Simulation summary

- 4H-SiC channel with an a-B0.7Si0.3O1.65 dielectric: r2SCAN with hybrid band edges (remark: a learned potential made the glass; this method failed a lab check: barrier for electrons) conduction band lineup (insulator measured from the semiconductor) 3.644 eV
- NaK5Br6 (C2/m, #12): r2SCAN+rVV10 energy offset between the first and second valence bands 0.00 eV
- InRhLa4Ge4 (C2/m, #12): DFT-r2SCAN N(E_F) 0.53 per eV per atom
- PdRh3Fe2 (P4/mmm, #123): r2SCAN+SOC orbital moment of Pd for c-axis magnetisation 0.047 Bohr magnetons, m_orb(Pd) for M ∥ a 0.040 Bohr magnetons
- SrCa2Se3 (P-3m1), Ca on Sr's site, in the growth that favours it most: r2SCAN+rVV10 with HSE06 band edges defect formation energy at the valence band maximum (q = 0) 0.01 eV
- Cd2PuLaSb2O2 (P4mm, #99): r2SCAN shifted to the HSE06 gap calculated absorption threshold measured from the band-gap energy 0.20 eV, direct-transition absorption onset at α = 10 × 10⁴ cm⁻¹ 1.61 eV, direct-transition absorption coefficient α(589 nm) 6.2 per μm, maximum theoretical PV efficiency for a 0.5-micrometer-thick absorber (direct absorption only) 26.8 %
- Ca2Sb2O8 (P-1, #2): DFT-r2SCAN elastic constant C11 193 GPa, elastic constant C12 64.6 GPa, elastic constant C13 80.9 GPa, elastic constant C22 146 GPa, elastic constant C23 62.4 GPa, elastic constant C33 205 GPa
- niobium iron antimonide half-Heusler: DFT-r2SCAN r2SCAN electronic dielectric constant 22.03
- Zn16AgTl15Li16S32 (P1, #1): r2SCANh calculated VBM–CBM gap 2.78 eV
- B2 cesium bromide, -2.4% (110) biaxial strain: DFT (LDA) reciprocal of the direction-averaged inverse hole effective mass 0.888 m0, energy difference ΔE with respect to the unstrained lattice 5.989 meV atom⁻¹, direction-averaged in-plane stress σ_ip (positive for tension) -1.208 GPa
- CoIrW2 (I4/mmm, #139): PBEsol+DMFT largest long-lived d-shell local moment in the paramagnetic state 0.089 Bohr magnetons, largest equal-time local magnetic moment of any d shell 1.453 Bohr magnetons, quasiparticle mass enhancement factor m*/m_b 1.128
- Cs2PuV3F12 (C2/m): r2SCAN+U abs(m_spin) on Pu (SOC) 4.24 Bohr magnetons, abs(m_spin) on V (SOC) 2.02 Bohr magnetons, total spin magnetic moment with spin-orbit coupling 12.85 μB per formula unit
- praseodymium pentaphosphide (P2_1/m, #11), free carriers (electrons): DFT-HSE06 thermoelectric power at room temperature and a carrier density of 1e+18 cm⁻³ -410 μV/K, thermoelectric power at room temperature and a carrier density of 1e+19 cm⁻³ -217 μV/K, thermoelectric power at room temperature and a carrier density of 1e+20 cm⁻³ -66 μV/K
- cubic HfW2(100) on top of tetragonal CuMnAs(001): r2SCAN+rVV10 W_sep 4.27 J m⁻², shortest nearest-neighbor distance across the interface 2.48 Å, Φ(film) − Φ(substrate) -0.794 eV
- Ba3Ag4Al2 (C2/m): DFT-r2SCAN R at λ = 450 nm 48 %, R at λ = 550 nm 53 %, R at λ = 633 nm 57 %, R at λ = 650 nm 58 %
- SnBaK2I6 (R3, #146): DFT-r2SCAN static dielectric constant 10.1
- Gd4CoCd (F-43m): DFT-r2SCAN calculated VBM–CBM gap 0.00 eV
- CoMnSi2 (P2_1, #4): r2SCAN+SOC total spin magnetisation (μ₀M_spin) 0.54 T
- BN, C migration by the interstitial mechanism, zinc-blende, charge 0: RPA+ on HSE06's orbitals (remark: In earlier runs, with structures that HSE06 relaxed itself, its barrier was 1.75 eV, so r2SCAN's may not suit this or the later methods; this method missed its lab check) E_mig for diffusion in three dimensions 1.92 eV
- SnN2Se2 (C2/m, #12): r2SCAN+rVV10 bulk modulus B 18 GPa
- Sc2SbTe (R-3m, #166): DFT-r2SCAN bulk modulus B 67 GPa
- Bi3LaGe3Se9S3 (R3c, #161): DFT-HSE06 calculated VBM–CBM gap 2.22 eV
- Cd2MnNpO6 (R-3): r2SCAN+U formation energy relative to the convex hull 29 meV atom⁻¹, mass per unit volume 7.78 g/cc, DFT+SOC formation energy -2.253 eV atom⁻¹
- Zr7Sr2O16 (R-3, #148), Sr self-interstitial: r2SCAN with HSE06 band edges transition level ε(+1/+2) measured from the VBM 4.42 eV, transition level ε(+1/+2) measured down from the CBM 1.25 eV